First-principles data

Calculations on Hf4NiGe4 (C2/m) with r2SCAN meta-GGA yield a density of states N(E) averaged over approximately EF ± 0.2 eV of 0.468 states/eV per atom.
Calculations on LaIr6Ge6 (No. 191) with r2SCAN meta-GGA yield a density of states at the Fermi level with spin-orbit coupling of 0.30 per eV per atom.
Calculations on NpBr2F (No. 160) with r2SCAN+rVV10 yield a Np–F nearest-neighbor distance of 2.39 Å, a Br–F nearest-neighbor distance of 3.07 Å and a Np–Br nearest-neighbor distance of 3.08 Å.
Calculations on P-31m SrSb2O6(11-20) on P42/mnm NiF2(101) with r2SCAN+rVV10 with HSE06 band edges yield a VBO (film relative to the substrate) of -0.972 eV and a CBO (film relative to the substrate) of -2.11 eV.